[r²SCAN+D3(BJ)] Al2Te3 (aluminum telluride) [I4_1md]: theoretical direct band gap = 2.340 eV [observed: Al2Te3 (wurtzite, P63mc): optical gap = 2.2 eV (300 K)]
[HSE06] Ga2S2Te [Cc]: theoretical direct band gap = 2.677 eV
[r²SCAN+D3(BJ)-ATM] BaSiF6 (barium hexafluorosilicate) [R-3]: theoretical direct band gap = 8.810 eV
[GW (G0W0@PBEsol)] HfSr2O4 [Pbam]: theoretical direct band gap = 4.977 eV
[GW (G0W0@r²SCAN)] SnSr2Te3Se [Ama2]: theoretical direct band gap = 2.490 eV
[LDA+U] AlZnPO [Pca2_1]: theoretical direct band gap = 1.287 eV
[PBEsol] SnCaKRbO4 [P2/m], +3% biaxial strain in the (001) plane: theoretical direct band gap = 1.945 eV
[HSE06] PbSe [P4/nmm]: theoretical direct band gap = 1.122 eV [observed: PbSe (rocksalt, Fm-3m): smallest direct gap = 0.29 eV (300 K)]
[DSH] ZnN6 [C2]: theoretical direct band gap = 6.912 eV
[TPSS] K2MgC2O6 [R-3m]: theoretical direct band gap = 4.443 eV
[HSE06+D3(BJ)] alpha-arsenic triselenide, +2.25% biaxial strain in the (010) plane, other dimensions held: theoretical direct band gap = 2.273 eV [observed: unstrained As2Se3 (phase not stated): smallest direct gap = 2.2 eV (single crystal, optical absorption and photoconduction)]
[r2SCAN] NbAg3S3Te [R3m]: theoretical direct band gap = 2.005 eV
[HSEsol] Ga5H9 [I4mm]: theoretical direct band gap = 3.434 eV, median energy of optical excitations = 6.333 eV
[HSE06] Mg2BeSSe2 [Imm2]: theoretical direct band gap = 3.770 eV
[r²SCAN+rVV10] B6P2AsSb3 [P3m1]: theoretical direct band gap = 0.875 eV
[HSE06] Cs3Ag2Cl2Br3 [I4/mmm], +2% uniaxial strain along [110]: theoretical direct band gap = 3.876 eV